{"formula": "HfTe3(001) [P21/m] covered by TaO2(100) [P42/mnm]", "xc": "r²SCAN+rVV10", "interfacial work of separation [J m⁻²]": 0.266, "closest atomic contact across the interface [Å]": 3.18, "work function difference (TaO2 minus HfTe3) [eV]": -0.264}
{"formula": "Pd(100) [Fm-3m] covered by ScGe(010) [Cmcm]", "xc": "r²SCAN+rVV10", "interfacial work of separation [J m⁻²]": 3.99, "closest atomic contact across the interface [Å]": 2.69, "work function difference (ScGe minus Pd) [eV]": -2.18}
{"formula": "Cu2S(100) [P43212] covered by SrCN2(01-12) [R-3m]", "xc": "r²SCAN+rVV10", "interfacial work of separation [J m⁻²]": 0.62, "closest atomic contact across the interface [Å]": 2.01, "interface dipole [eV]": -1.00}
{"formula": "Sc2Te3(001) [Fddd] covered by PbTiO3(100) [P4mm]", "xc": "r²SCAN+rVV10", "interfacial work of separation [J m⁻²]": 0.849, "closest atomic contact across the interface [Å]": 1.96, "interface dipole [eV]": -1.34}